Simulation summary

r²SCAN gives SrSi4O9 (space group P321) a unit cell volume of 472.9 Å³ and a number of formula units Z of 3. OFR2 gives γ′-Ni3Al (space group Pm-3m) a conventional cell volume of 43.60 Å³ and a number of formula units Z of 1. PBEsol gives fct CoPt a unit cell volume of 25.90 Å³, a number of formula units Z of 1 and a volume per atom of 12.95 Å³. PBEsol gives PtCoFe6 (space group R-3m) a unit cell volume (hexagonal axes, 24 atoms) of 283.2 Å³. r²SCAN predicts that CaN9 (space group I422) has a unit cell volume of 3096 Å³ and a number of formula units Z of 16. r²SCAN gives tungsten trioxide (WO3) (space group P2_1/c) a unit cell volume of 212.3 Å³, a number of formula units Z of 4 and a volume per atom of 13.27 Å³. r2SCAN+U predicts that SrCo(TeO3)2 (space group P2_1/c) has a conventional cell volume of 290.6 Å³ and a number of formula units Z of 2. rVV10 predicts that C25H23NS (space group C2) has a unit cell volume of 1850 Å³, a number of atoms in the cell of 200 and a volume per atom of 9.251 Å³.